Calculations on Cd3AsI2Cl in Pm, #6 with r2SCAN+rVV10 yield a density of 5.08 g/cm^3, an energy relative to the most stable decomposition products of 38 meV per atom and a cohesive energy of 2.24 eV atom⁻¹. With r2SCAN, we obtain for CuPt4Cd3 in I4/mmm, #139 a density of 15.20 g/cm^3, a mean nearest-neighbor separation of 2.777 angstrom, a lattice constant a of 4.122 angstrom and an average distance from the Cu site to its 12 nearest neighbors of 2.807 angstrom. With r2SCAN+rVV10, we obtain for non-crystalline Si-La-O-N (cation ratio Si:La = 81:19, N/(N+O) = 0.16) (remark: a learned potential made the glass) a density of 3.300 g/cm^3, an elastic modulus of 81.466 GPa, a mean coordination of the cations of 4.493, an average bond length of 1.895 angstrom and a formation energy of -2.778 eV atom⁻¹. Calculations on non-crystalline Ga0.38Bi0.36Te0.26Ox with r2SCAN+rVV10 (remark: a learned potential made the glass) yield a density of 6.60 g/cm^3. With r2SCAN+U+rVV10, we obtain for AlNi2BiO6 in P-3c1, #165 a density of 6.98 g/cm^3 and an energy relative to the most stable decomposition products of 31 meV per atom. With r2SCAN+rVV10, we obtain for AuSrP in P63/mmc, #194 a density of 7.67 g/cm^3, an energy relative to the most stable decomposition products of -111 meV per atom, a cohesive energy of 4.15 eV atom⁻¹ and a density of states at the Fermi energy of 0.05 per eV per atom. Calculations on Fe6Ge16Si3 in R-3m, #166 with r2SCAN yield a density of 5.63 g/cm^3, an energy relative to the most stable decomposition products of 92 meV per atom, a cohesive energy of 4.16 eV atom⁻¹ and a density of states at the Fermi energy of 0.17 per eV per atom. Calculations on SnCa3Te4 in P4/mmm, #123 with r2SCAN yield a density of 4.77 g/cm^3, an energy relative to the most stable decomposition products of 11 meV per atom and a cohesive energy of 3.82 eV atom⁻¹. Calculations on amorphous In67Sn33 oxide with r2SCAN+rVV10 (remark: a learned potential made the glass) yield a density of 6.778 g/cm^3, an elastic modulus of 116.322 GPa, a mean coordination of the cations of 5.763, an average bond length of 2.130 angstrom and a formation energy of -1.781 eV atom⁻¹. Calculations on In3Ti5 in P63/mcm, #193 with r2SCAN yield a density of 6.27 g/cm^3, an energy relative to the most stable decomposition products of 99 meV per atom, a cohesive energy of 3.96 eV atom⁻¹ and a density of states at the Fermi energy of 0.54 per eV per atom. With r2SCAN+rVV10, we obtain for PtSc2Si in Amm2, #38 a density of 7.06 g/cm^3, an energy relative to the most stable decomposition products of 16 meV per atom, a cohesive energy of 5.93 eV atom⁻¹ and a density of states at the Fermi energy of 0.44 per eV per atom. Experiment gives Ca (Im-3m) a density of 1.52 g/cm³ (bcc, 753 K). With r2SCAN, we obtain for Ca in Im-3m, #229 a density of 1.54 g/cm^3, an energy relative to the most stable decomposition products of 16 meV per atom and a density of states at the Fermi energy of 1.51 per eV per atom. As measured, CrCl3 (hexagonal) has a density of 2.87 g/cm³ (298 K). With r2SCAN, we obtain for CrCl3 in R-3c, #167 a density of 3.196 g/cm^3, a mean nearest-neighbor separation of 2.362 angstrom, a lattice constant a of 5.949 angstrom, a lattice parameter c of 16.11 angstrom and an average distance from the Cr site to its 6 nearest neighbors of 2.362 angstrom. With r2SCAN, we obtain for YLiTeSe in R3m, #160 a density of 4.828 g/cm^3, a mean nearest-neighbor separation of 2.917 angstrom, a lattice constant a of 4.204 angstrom, a lattice parameter c of 20.38 angstrom and an average distance from the Te site to its 6 nearest neighbors of 3.023 angstrom. With r2SCAN+rVV10, we obtain for non-crystalline germanium tellurium oxide (Ge/(Ge+Te) = 0.46) (remark: a learned potential made the glass) a density of 4.97 g/cm^3. With r2SCAN+rVV10, we obtain for HgTl2S4 in I-42d, #122 a density of 6.51 g/cm^3, an energy relative to the most stable decomposition products of 72 meV per atom and a cohesive energy of 2.73 eV atom⁻¹. Calculations on WVSi2 in Pm, #6 with r2SCAN yield a density of 8.93 g/cm^3, an energy relative to the most stable decomposition products of 67 meV per atom, a cohesive energy of 5.86 eV atom⁻¹ and a density of states at the Fermi energy of 0.52 per eV per atom. With r2SCAN+D4, we obtain for Al4V2O11 in P-1 a density of 2.76 g/cm^3 and an energy relative to the most stable decomposition products of 102 meV per atom. With rVV10, we obtain for CoC4N2H4Br2 in Cmmm, #65 a density of 3.154 g/cm^3, a mean nearest-neighbor separation of 1.423 angstrom, a lattice constant a of 6.719 angstrom, a lattice parameter b of 12.40 angstrom, a lattice parameter c of 3.777 angstrom and an average distance from the Br site to its 2 nearest neighbors of 2.592 angstrom. With r2SCAN, we obtain for Y3NO3 in R-3m, #166 a density of 4.959 g/cm^3, a mean nearest-neighbor separation of 2.242 angstrom, a lattice constant a of 6.791 angstrom, a lattice parameter c of 16.53 angstrom and an avg. 1NN shell distance (Y site) of 2.291 angstrom. Calculations on non-crystalline GaZnSnOx (Ga:Zn:Sn = 83:9:8) with r2SCAN+rVV10 (remark: a learned potential made the glass) yield a density of 5.390 g/cm^3, an elastic modulus of 115.989 GPa, a mean coordination of the cations of 4.724, an average bond length of 1.919 angstrom and a formation energy of -1.945 eV atom⁻¹. With r2SCAN, we obtain for Al2Mn in C2/c, #15 a density of 4.27 g/cm^3, an energy relative to the most stable decomposition products of 32 meV per atom, a cohesive energy of 3.70 eV atom⁻¹ and a density of states at the Fermi energy of 0.34 per eV per atom. With r2SCAN, we obtain for Pu4C2Cl5 in Immm a density of 7.91 g/cm^3, an energy relative to the most stable decomposition products of -25 meV per atom, a cohesive energy of 4.88 eV atom⁻¹ and a density of states at the Fermi energy of 0.47 per eV per atom. With r2SCAN, we obtain for Nb16V15TeO80 in Cm a density of 3.28 g/cm^3, an energy relative to the most stable decomposition products of 18 meV per atom, a cohesive energy of 6.25 eV atom⁻¹ and a density of states at the Fermi energy of 0.10 per eV per atom.